{"compound": "orthorhombic cobalt germanide (CoGe2)", "space_group": "Cmce, orthorhombic", "method": "r2SCAN", "longest distance from Co to its first shell of neighbours [Å]": 2.525}